DFT results

* MnTi2S6 (space group P-3m1), wavelength: 155: HSE06 with independent particles HSE06 absorption coefficient at 155 nm 86.25 per μm, ε_∞ (HSE06-IPA) 11.20